Computed values

La3Au3Sb4 (I-43d), electrons by r2SCAN + SOC (remark: The undoped crystal's own electrons and holes change the coefficient by 10 μV/K or more up to 10¹⁸ per cm³ at 600 K and up to 10¹⁹ at 900 K, and the second set's often at heavier doping and lower temperature too. Those values hang on the gap, and on giving electrons and holes the same relaxation time. r2SCAN usually makes a gap too narrow. HSE06 gives these bands a gap of 0.77 eV) → peak thermoelectric power factor per relaxation time at 300 K 13 ×10¹⁰ W/(m K² s), peak thermoelectric power factor per relaxation time at 600 K 32 ×10¹⁰ W/(m K² s), peak thermoelectric power factor per relaxation time at 900 K 45 ×10¹⁰ W/(m K² s)
Ag2SiF6 (silver hexafluorosilicate) (#12), holes by HSE06 + SOC (remark: The holes are so heavy that they may hop rather than move in bands, which the calculation assumes) → peak thermoelectric power factor per relaxation time at 300 K 9.0 ×10¹⁰ W/(m K² s), peak thermoelectric power factor per relaxation time at 600 K 9.1 ×10¹⁰ W/(m K² s), peak thermoelectric power factor per relaxation time at 900 K 8.1 ×10¹⁰ W/(m K² s)
YBiV2O8 (#119), holes by HSE06 + SOC → peak thermoelectric power factor per relaxation time at 300 K 9.1 ×10¹⁰ W/(m K² s), peak thermoelectric power factor per relaxation time at 600 K 21 ×10¹⁰ W/(m K² s), peak thermoelectric power factor per relaxation time at 900 K 28 ×10¹⁰ W/(m K² s)
LaB2O4Cl (#2), holes by r2SCAN + SOC → peak thermoelectric power factor per relaxation time at 300 K 12 ×10¹⁰ W/(m K² s), peak thermoelectric power factor per relaxation time at 600 K 19 ×10¹⁰ W/(m K² s), peak thermoelectric power factor per relaxation time at 900 K 22 ×10¹⁰ W/(m K² s)
BaPd(PO4)2 (#12), negative charge carriers (e⁻) by HSE06 + SOC → peak thermoelectric power factor per relaxation time at 300 K 19 ×10¹⁰ W/(m K² s), peak thermoelectric power factor per relaxation time at 600 K 32 ×10¹⁰ W/(m K² s), peak thermoelectric power factor per relaxation time at 900 K 38 ×10¹⁰ W/(m K² s)
YAgMo2O8 (silver yttrium molybdate) (#12), negative charge carriers (e⁻) by HSE06 + SOC → peak thermoelectric power factor per relaxation time at 300 K 9.9 ×10¹⁰ W/(m K² s), peak thermoelectric power factor per relaxation time at 600 K 14 ×10¹⁰ W/(m K² s), peak thermoelectric power factor per relaxation time at 900 K 16 ×10¹⁰ W/(m K² s)
BaBi2Se4 (#63), holes by HSE06 + SOC → peak thermoelectric power factor per relaxation time at 300 K 17 ×10¹⁰ W/(m K² s), peak thermoelectric power factor per relaxation time at 600 K 33 ×10¹⁰ W/(m K² s), peak thermoelectric power factor per relaxation time at 900 K 41 ×10¹⁰ W/(m K² s)
melilite-type Ho2Be2SiO7, holes by DFT-HSE06 (remark: The holes are so heavy that they may hop rather than move in bands, which the calculation assumes) → peak thermoelectric power factor per relaxation time at 300 K 16 ×10¹⁰ W/(m K² s), peak thermoelectric power factor per relaxation time at 600 K 17 ×10¹⁰ W/(m K² s), peak thermoelectric power factor per relaxation time at 900 K 17 ×10¹⁰ W/(m K² s)
HfS2 (P21/m), holes by r2SCAN + SOC → peak thermoelectric power factor per relaxation time at 300 K 16 ×10¹⁰ W/(m K² s), peak thermoelectric power factor per relaxation time at 600 K 43 ×10¹⁰ W/(m K² s), peak thermoelectric power factor per relaxation time at 900 K 67 ×10¹⁰ W/(m K² s)
CuP10 (#2), negative charge carriers (e⁻) by HSE06 + SOC → peak thermoelectric power factor per relaxation time at 300 K 12 ×10¹⁰ W/(m K² s), peak thermoelectric power factor per relaxation time at 600 K 20 ×10¹⁰ W/(m K² s), peak thermoelectric power factor per relaxation time at 900 K 24 ×10¹⁰ W/(m K² s)
YI3 (yttrium iodide) (#148), holes by HSE06 + SOC → largest ratio of power factor to scattering time at 300 K with a thermopower of at least 100 μV/K in magnitude 6.5 ×10¹⁰ W/(m K² s)
Bi3ScO7 (#20), holes by HSE06 + SOC → peak thermoelectric power factor per relaxation time at 300 K 14 ×10¹⁰ W/(m K² s), peak thermoelectric power factor per relaxation time at 600 K 23 ×10¹⁰ W/(m K² s), peak thermoelectric power factor per relaxation time at 900 K 25 ×10¹⁰ W/(m K² s)
Ag2Al2Te3S (C2), holes by r2SCAN + SOC → peak thermoelectric power factor per relaxation time at 300 K 14 ×10¹⁰ W/(m K² s), peak thermoelectric power factor per relaxation time at 600 K 25 ×10¹⁰ W/(m K² s), peak thermoelectric power factor per relaxation time at 900 K 31 ×10¹⁰ W/(m K² s)
BaMg2Se3 (#71), holes by HSE06 + SOC → peak thermoelectric power factor per relaxation time at 300 K 14 ×10¹⁰ W/(m K² s), peak thermoelectric power factor per relaxation time at 600 K 36 ×10¹⁰ W/(m K² s), peak thermoelectric power factor per relaxation time at 900 K 57 ×10¹⁰ W/(m K² s)
Sr3InRhO6 (#167), holes by r2SCAN + SOC → peak thermoelectric power factor per relaxation time at 300 K 14 ×10¹⁰ W/(m K² s), peak thermoelectric power factor per relaxation time at 600 K 15 ×10¹⁰ W/(m K² s), peak thermoelectric power factor per relaxation time at 900 K 15 ×10¹⁰ W/(m K² s)
Ho2Mo2C3 (#12), negative charge carriers (e⁻) by r2SCAN + SOC (remark: The undoped crystal's own electrons and holes change the coefficient by 10 μV/K or more up to 10²¹ per cm³ at 300 K, up to 10²¹ at 600 K and up to 10²¹ at 900 K, and the second set's often at heavier doping and lower temperature too. Those values hang on the overlap, and on giving electrons and holes the same relaxation time. r2SCAN can close a real gap) → peak thermoelectric power factor per relaxation time at 300 K 2.9 ×10¹⁰ W/(m K² s), peak thermoelectric power factor per relaxation time at 600 K 6.3 ×10¹⁰ W/(m K² s), peak thermoelectric power factor per relaxation time at 900 K 6.5 ×10¹⁰ W/(m K² s)
Ga(SO4)F (#15), negative charge carriers (e⁻) by r2SCAN + SOC → peak thermoelectric power factor per relaxation time at 300 K 3.0 ×10¹⁰ W/(m K² s), peak thermoelectric power factor per relaxation time at 600 K 8.5 ×10¹⁰ W/(m K² s), peak thermoelectric power factor per relaxation time at 900 K 15 ×10¹⁰ W/(m K² s)
KSnSb (#186), holes by HSE06 + SOC → peak thermoelectric power factor per relaxation time at 300 K 2.9 ×10¹⁰ W/(m K² s), peak thermoelectric power factor per relaxation time at 600 K 8.9 ×10¹⁰ W/(m K² s), peak thermoelectric power factor per relaxation time at 900 K 16 ×10¹⁰ W/(m K² s)
Zn4O3S (#121), holes by r2SCAN + SOC → peak thermoelectric power factor per relaxation time at 300 K 21 ×10¹⁰ W/(m K² s), peak thermoelectric power factor per relaxation time at 600 K 56 ×10¹⁰ W/(m K² s), peak thermoelectric power factor per relaxation time at 900 K 82 ×10¹⁰ W/(m K² s)
Nd2O2S (neodymium oxysulfide) (#164), negative charge carriers (e⁻) by r2SCAN + SOC → peak thermoelectric power factor per relaxation time at 300 K 6.6 ×10¹⁰ W/(m K² s), peak thermoelectric power factor per relaxation time at 600 K 18 ×10¹⁰ W/(m K² s), peak thermoelectric power factor per relaxation time at 900 K 31 ×10¹⁰ W/(m K² s)
Dy2O2(SO4) (dysprosium oxysulfate) (#15), holes by DFT-HSE06 → peak thermoelectric power factor per relaxation time at 300 K 41 ×10¹⁰ W/(m K² s), peak thermoelectric power factor per relaxation time at 600 K 56 ×10¹⁰ W/(m K² s), peak thermoelectric power factor per relaxation time at 900 K 55 ×10¹⁰ W/(m K² s)
CaTi4O9 (#85), negative charge carriers (e⁻) by HSE06 + SOC → peak thermoelectric power factor per relaxation time at 300 K 12 ×10¹⁰ W/(m K² s), peak thermoelectric power factor per relaxation time at 600 K 23 ×10¹⁰ W/(m K² s), peak thermoelectric power factor per relaxation time at 900 K 31 ×10¹⁰ W/(m K² s)
Cu2MgSn3S8 (R-3m), electrons by HSE06 + SOC → peak thermoelectric power factor per relaxation time at 300 K 9.3 ×10¹⁰ W/(m K² s), peak thermoelectric power factor per relaxation time at 600 K 24 ×10¹⁰ W/(m K² s), peak thermoelectric power factor per relaxation time at 900 K 41 ×10¹⁰ W/(m K² s)
Rb3Sc(OH)6 (#167), negative charge carriers (e⁻) by HSE06 + SOC → peak thermoelectric power factor per relaxation time at 300 K 3.0 ×10¹⁰ W/(m K² s), peak thermoelectric power factor per relaxation time at 600 K 8.1 ×10¹⁰ W/(m K² s), peak thermoelectric power factor per relaxation time at 900 K 15 ×10¹⁰ W/(m K² s)